DFT results

- substitutional P at the SiO2/Si(001) interface, Si site, graded interface model, 1.69×10¹⁴ cm⁻²: r2SCAN (remark: an idealized interface; this method failed its lab check) ΔE_seg (bulk Si → interface) -0.16 eV
- N substituting for Si at the MoSi2(110)/Si(111) interface, 1.95×10¹⁴ cm⁻²: HSE06 (remark: another sort of site lies lower; the contact is strongly strained; an idealized interface; the same calculation in r2SCAN failed its lab check) segregation energy from bulk MoSi2 -3.71 eV
- NiSi2(111) contact to Si(111) in the type-B epitaxial orientation, with arsenic substituted for silicon at the interface, 1.95×10¹⁴ cm⁻²: HSE06 (remark: an idealized interface; the same calculation in r2SCAN failed its lab check) ΔE_seg (bulk Si → interface) -0.58 eV, segregation energy from bulk NiSi2 -0.89 eV, E(impurity in NiSi2) − E(impurity in Si) 0.31 eV, Δφ_Bn, doped minus clean interface -0.71 eV
- As substituting for Ge at the PdGe(001)/Ge(111) interface, 1.2×10¹⁴ cm⁻²: r2SCAN (remark: the reference site may not be converged; an idealized interface; this method failed its lab check) ΔE_seg (bulk Ge → interface) -1.02 eV, segregation energy from bulk PdGe -0.57 eV, E(impurity in PdGe) − E(impurity in Ge) -0.45 eV
- fluorine at an interfacial interstitial position in the NiSi(212)/Si(001) contact, 1.69×10¹⁴ cm⁻²: HSE06 (remark: another sort of site lies lower; the contact is strongly strained; a lone dopant may differ; an idealized interface; the same calculation in r2SCAN failed its lab check) ΔE_seg (bulk Si → interface) -1.62 eV, segregation energy from bulk NiSi -3.29 eV, E(impurity in NiSi) − E(impurity in Si) 1.67 eV
- selenium substitution for phosphorus at the TiN(001)/InP(001) interface, 1.43×10¹⁴ cm⁻²: r2SCAN (remark: the reference site may not be converged; a lone dopant may differ; an idealized interface; this method failed its lab check on Si and Ge) segregation energy from bulk InP -1.31 eV
- Se in place of Ge or Si at the interface of Si0.75Ge0.25 on Si(110), 1.19×10¹⁴ per cm²: HSE06 (remark: the alloy is an ordered stand-in) ΔE_seg (bulk Si → interface) -0.06 eV, segregation energy from bulk Si0.75Ge0.25 0.02 eV, E(impurity in Si0.75Ge0.25) − E(impurity in Si) -0.08 eV
- O as an interstitial at the interface of C49-TiSi2(131) on Si(111), 1.3×10¹⁴ per cm²: r2SCAN (remark: another sort of site lies lower; an idealized interface; this method failed its lab check) ΔE_seg (bulk Si → interface) -0.67 eV, energy change on moving the dopant from bulk C49-TiSi2 to the interface -2.63 eV, impurity energy difference between bulk C49-TiSi2 and bulk Si, E(C49-TiSi2) − E(Si) 1.97 eV, Δφ_Bn, doped minus clean interface -0.04 eV